Computed values

At the SOGGA11 level, AlN<sub>2</sub>Sc (P4/nmm) shows a unit cell volume of 79.84 Å³ and a number of formula units Z of 2. At the r2SCAN+D3(BJ) level, MoS<sub>4</sub>Sn (P-6m2) shows a volume of the conventional unit cell of 120.2 Å³ and a number of atoms in the cell of 6. At the r²SCAN level, ordered InP<sub>0.75</sub>Sb<sub>0.25</sub> (Pmm2) shows a unit cell volume (8 atoms) of 223.0 Å³. At the r2SCAN+rVV10 level, Ca2CdF6 (P-62m) shows a volume of the unit cell of 106.6 Å³ and a number of formula units Z of 1. At the r²SCAN level, Ni<sub>4</sub>Ti<sub>3</sub> (R-3) shows a unit cell volume (hexagonal axes, 42 atoms) of 539.7 Å³. At the PBEsol level, Ga3P3Te4Se2 (P-1) shows a cell volume (12 atoms) of 269.8 Å³ and a volume per atom of 22.48 Å³. According to r2SCAN+D3(BJ), O<sub>6</sub>PdPtSr<sub>2</sub> (P312) has a cell volume (Z = 1) of 151.5 Å³ and a volume per atom of 15.15 Å³. At the PBEsol level, SSe<sub>3</sub>Sn<sub>5</sub>Te (R3m) shows a unit cell volume (hexagonal axes) of 798.7 Å³, a number of formula units Z of 3 and a volume per atom of 26.62 Å³. According to PBEsol, ordered Ba<sub>0.5</sub>Sr<sub>0.5</sub>HfO<sub>3</sub> (Amm2) has a unit cell volume of 280.4 Å³ and a number of atoms in the cell of 20. At the PBE level, RhZn (Pm-3m) shows a unit-cell volume of 27.52 Å³ and a number of atoms in the cell of 2. At the r2SCAN+SOC level, Ge<sub>4</sub>HfV (C2/m) shows a unit-cell volume (Z = 2) of 195.1 Å³. According to r²SCAN, CrFe<sub>3</sub>Ni<sub>12</sub> (P4/mmm) has a unit cell volume (Z = 1) of 174.7 Å³. At the PET-OMat-S (machine-learned potential) level, Au<sub>5</sub>NiP (P4/mmm) shows a unit cell volume (Z = 1) of 121.0 Å³. According to MS2, TaZnAl2 (I4/mmm) has a cell volume (Z = 2) of 124.0 Å³ and a volume per atom of 15.50 Å³. According to SevenNet-0 (machine-learned potential), CuFeGa<sub>2</sub> (P4/mmm) has a unit-cell volume (Z = 1) of 51.91 Å³. At the PET-OMat-S (machine-learned potential) level, ordered Mg<sub>0.25</sub>Cd<sub>0.75</sub>Te (Cm) shows a unit cell volume of 574.0 Å³ and a number of atoms in the cell of 16. According to MACE-MPA-0 (machine-learned potential), Zr2Sn (Pnma) has a cell volume (Z = 4) of 270.4 Å³. At the LDA level, wurtzite aluminum nitride (P6<sub>3</sub>mc) shows a volume of the unit cell (Z = 2) of 40.89 Å³. At the PBE level, Ba2ZrTiSe6 (Pmm2) shows a volume of the conventional unit cell (10 atoms) of 280.8 Å³ and a volume per atom of 28.08 Å³. At the r²SCAN level, Al<sub>2</sub>GaSb<sub>3</sub> (P3m1) shows a volume of the unit cell of 176.0 Å³, a number of atoms in the cell of 6 and a volume per atom of 29.33 Å³. According to PET-MAD-S 1.6 (machine-learned potential), Zn2ZrF8 (C2/m) has a unit cell volume of 279.8 Å³ and a number of formula units Z of 2. According to r2SCAN+D3(BJ), As<sub>3</sub>B<sub>4</sub>N (Amm2) has a cell volume of 185.3 Å³ and a number of formula units Z of 2. According to r²SCAN, CoDySi<sub>2</sub> (Cmcm) has a conventional cell volume (16 atoms) of 255.8 Å³. According to r²SCAN, OSc<sub>6</sub>Y<sub>2</sub> (I4/mmm) has a unit cell volume of 428.8 Å³ and a number of formula units Z of 2. According to r2SCAN+SOC, ordered LaYP<sub>0.5</sub>Sb<sub>0.5</sub>Bi (P2/m) has a unit-cell volume (8 atoms) of 251.2 Å³. According to PBE, PbSSeZn (Pmm2) has a unit-cell volume of 106.5 Å³, a number of formula units Z of 1 and a volume per atom of 26.61 Å³. At the PBEsol level, OsPdSb<sub>2</sub>Se<sub>2</sub> (P2<sub>1</sub>) shows a cell volume V (12 atoms) of 242.2 Å³. According to PBEsol, Ag<sub>2</sub>HgLa<sub>4</sub>Sn (Pmmm) has a unit cell volume (8 atoms) of 220.7 Å³. At the HSE12s level, Al<sub>4</sub>GaIr<sub>5</sub> (P4/mmm) shows a unit cell volume of 132.8 Å³ and a number of formula units Z of 1. At the r2SCAN+rVV10 level, PuSe<sub>3</sub>Tl<sub>2</sub> (P2<sub>1</sub>/m) shows a volume of the conventional unit cell (12 atoms) of 360.8 Å³. According to r2SCAN+rVV10, C<sub>5</sub>Hf<sub>6</sub> (C2/m) has a cell volume V of 298.1 Å³, a number of atoms in the cell of 22 and a volume per atom of 13.55 Å³. According to OFR2, HfNV<sub>2</sub> (P4/nmm) has a cell volume (Z = 2) of 100.6 Å³.